Calculated properties

DFT (r2SCAN) gives tetragonal Co$_2$PdPt$_3$ in P4/mmm (remark: metallic, and in good metals electrons carry most of the heat) a bulk-to-shear modulus ratio of 2.48, a longitudinal elastic wave velocity (v$_l$) of 4.69 km/s, a shear-wave speed c$_s$ of 2.40 km/s, a mean acoustic wave velocity of 2.69 km/s, a characteristic Debye temperature Θ of 333 K and a glass limit of κ$_{lat}$ of 0.91 W/m·K.
r2SCAN+rVV10 predicts that triclinic CsK$_2$O in P$\bar{1}$ has a second-order elastic constant C$_{45}$ of -0.1 GPa, a second-order elastic constant C$_{46}$ of 0.1 GPa and a second-order elastic constant C$_{56}$ of 0.0 GPa.
DFT (r2SCAN) predicts that rhombohedral Sr$_2$Pt$_6$BSb in R$\bar{3}$m has a closest Pt–B contact distance of 2.11 angstrom, a closest Pt–Sb contact distance of 2.65 angstrom and a closest Sr–Pt contact distance of 3.14 angstrom.
hybrid DFT (HSE06) predicts that monoclinic KAgGe$_2$H$_6$ in Pm has a ⟨d$_{NN}$⟩ (Ag site, 9-fold coordination) of 2.816 angstrom.
r2SCAN+rVV10 predicts that amorphous Zn75Sn20In5 oxide (remark: a learned potential made the glass; this method failed its lab check; its conductivities tend to be low) has a thermal conductivity (Allen-Feldman, 100 K) of 0.457 W/m·K, a thermal conductivity (Allen-Feldman, 150 K) of 0.587 W/m·K, a thermal conductivity (Allen-Feldman, 200 K) of 0.675 W/m·K, a thermal conductivity (Allen-Feldman, 250 K) of 0.734 W/m·K, a thermal conductivity (Allen-Feldman, 400 K) of 0.823 W/m·K and a thermal conductivity (Allen-Feldman, 500 K) of 0.849 W/m·K.
r2SCAN+rVV10 predicts that orthorhombic SrY$_2$Te$_4$ in Cmcm has an electron effective mass m$_e$* along the a direction of 0.24 mₑ, an electron effective mass m$_e$* along the b direction of 0.72 mₑ and an electron effective mass along the c axis of 1.2 mₑ.
DFT (PBEsol) gives triclinic Ca$_2$Sb$_2$O$_7$ in P$\bar{1}$ a static relative permittivity of 10.3.
r2SCAN+rVV10 predicts that anticotunnite Cs$_2$Se has a density of states effective mass for electrons of 0.30 mₑ, an effective conduction band density of states (300 K) of 4.2e+18 per cm³, an energy of the next conduction band above the lowest one of 0.32 eV, an effective mass (holes) of 2.3 mₑ, a density of states effective mass of holes of 3.8 mₑ and a N$_V$ (300 K) of 1.9e+20 per cm³.
DFT (r2SCAN) predicts that A-Gd$_2$O$_3$ has a min. optical phonon freq. at Γ (imag. as negative) of 103.7 1/cm.
r2SCAN+SOC gives CaF2-type UN$_2$ (remark: The undoped crystal's own electrons and holes change the coefficient by 10 μV/K or more up to 10¹⁸ per cm³ at 600 K and up to 10²⁰ at 900 K, and the second set's often at heavier doping and lower temperature too. Those values hang on the gap, and on giving electrons and holes the same relaxation time. r2SCAN usually makes a gap too narrow. HSE06 gives these bands a gap of 1.35 eV) a Seebeck coefficient α at 600 K without doping of 106 uV/K and a Seebeck coefficient α at 900 K without doping of 141 uV/K.
hybrid DFT (HSE06) predicts that cubic Rb$_2$NaBeF$_6$ in Fm$\bar{3}$m has an E$_f$ of -2.50 eV/atom.
hybrid DFT (HSE06) gives orthorhombic CaPd$_3$O$_6$ in Cmmm a theoretical VBM–CBM gap of 1.24 eV.
DFT (r2SCAN) predicts that orthorhombic YSc$_2$AlN$_4$ in Cmmm has an a-axis length of 6.342 angstrom, a b of 9.076 angstrom, a lattice parameter c of 3.183 angstrom, a density ρ of 4.745 g/cc, a nearest-neighbor distance averaged over all atoms of 2.206 angstrom and a shortest center-to-vertex distance in the Sc coordination polyhedron of 2.248 angstrom.
DFT (r2SCAN) predicts that orthorhombic SrNi$_5$As$_3$ in Cmcm has a real part of the dielectric function at 633 nm of -5.5 and an ε″(633 nm) of 18.
DFT (r2SCAN) predicts that tetragonal Co$_2$RhGa$_4$ in I4/mmm has a theoretical VBM–CBM gap of 0.00 eV.
r2SCAN+rVV10 gives Pm-3m HoRh(110) on I-42m Cu2CdSiTe4(110) (remark: this method failed a lab check: work of separation) an interfacial work of separation of 1.73 J/m².
r2SCAN+rVV10 gives monoclinic Sr$_2$YAgSe$_4$ in P2/m an E$_f$ of -1.84 eV/atom.
r2SCAN+rVV10 gives a rhombohedral NaInSe$_2$ (10$\bar{1}$4)/tetragonal SrHCl (001) junction an interfacial work of separation of 0.577 J/m², a smallest cross-interface atomic separation of 2.67 angstrom and a dipole potential step across the interface of -0.140 eV.
DFT (r2SCAN) gives Ti4NbBi4 in I4/m a product of resistivity and electron mean free path along the least favourable axis of 35.0 ×10⁻¹⁶ Ω m² and a spin polarization P of the electric current of 7 %.
DFT (r2SCAN) gives the (0001) surface of Li2In3Sn3 in R-3m a surface energy σ of 0.32 J/m².
hybrid DFT (HSE06) predicts that triclinic Er$_2$Zn(SO$_4$)$_2$(TeO$_3$)$_2$ in P$\bar{1}$ (remark: 4f levels left out) has a theoretical minimum direct energy gap of 5.96 eV, a theoretical SOC-corrected band gap of 5.79 eV and a theoretical minimum direct band gap with spin-orbit coupling of 5.91 eV.
DFT (r2SCAN) gives W substituting for Nb in NbVSb4 in Cm (1 in 6) a DOS within ~0.4 eV of E$_F$ of 0.342 states/eV per atom.
DFT (r2SCAN) gives LiPuAs2 in Pm a plasma energy of 0.75 eV, a Fermi-surface rms average of v$_F$ of 2.12 ×10⁵ m/s, a figure of merit ρ$_{0λ}$ of 216 ×10⁻¹⁶ Ω m², a ħω_p,min of 0.27 eV, a largest principal plasma frequency of 1.15 eV and a product of bulk resistivity and mean free path (ρ$_{0λ}$) along the optimal axis of 98.3 ×10⁻¹⁶ Ω m².
r2SCAN+rVV10 shifted to the HSE06 gap gives C8H2Ni2O6 in R3m a refractive index extrapolated to infinite wavelength of 1.46, a high-frequency relative permittivity of 2.12, a refractive index n (λ = 589 nm) of 1.49, a birefringence in the long-wavelength limit of 0.026, an optical anisotropy Δn (589 nm) of 0.024 and an Abbe no. of 18.
DFT (r2SCAN) gives triclinic RbAg(SO$_4$)$_2$ in P$\bar{1}$ a Rb 4p PDOS per atom integrated over occupied states of 6.0, a centroid of the occupied Rb 4p PDOS (E$_{VBM}$ = 0) of -7.92 eV, an Ag 4d PDOS per atom integrated over occupied states of 9.2, a centroid of the occupied Ag 4d PDOS (E$_{VBM}$ = 0) of -3.61 eV, a S 3p PDOS per atom integrated over occupied states of 1.2 and a centroid of the occupied S 3p PDOS (E$_{VBM}$ = 0) of -5.94 eV.
DFT (r2SCAN) predicts that MnRh3Zn4 in P4/mmm has a magnetic moment per atom of 0.50 μ_B/atom.
DFT (r2SCAN) gives SrLu2O4 in Pnma a high-frequency relative permittivity of 3.93, an ε$_{ionic}$ of 13.1, an optical index n of 1.98, a refractive index anisotropy (Δn) of 0.054, a below-gap reflectance of 0.109 and an electronic polarizability of 11.5 Å³ per formula unit.
r2SCAN+rVV10 predicts that monoclinic Fr$_3$GaO$_3$ in C2/m has a m$_e$* at 5° from [10$\bar{1}$] of 0.30 mₑ and an electron mass transverse to that direction of 0.25 mₑ.
DFT (r2SCAN) predicts that CsCl-type CoSi in Pm-3m (+1.6% uniaxial strain along [001]) has a magnetic moment per atom of 0.45 μ_B/atom.
DFT (PBEsol) gives rhombohedral VSi$_4$C$_5$ in R3m an average volume per atom of 10.5 Å^3/atom.
r2SCAN+rVV10 with HSE06 band edges gives tetragonal BaO$_2$ (110) on orthorhombic RuSb$_2$ (010) a valence band offset of the film with respect to the substrate of -0.672 eV and a conduction band offset of the film with respect to the substrate of 2.66 eV.
r2SCAN with HSE06 band edges gives Cl on the O site (ClO) in akimotoite (MgSiO$_3$) (at the defect's most favorable μ limit) (remark: further charges may be stable) a formation energy at the VBM for charge state +1 of -0.56 eV and a formation energy at the VBM for charge state -1 of 14.84 eV.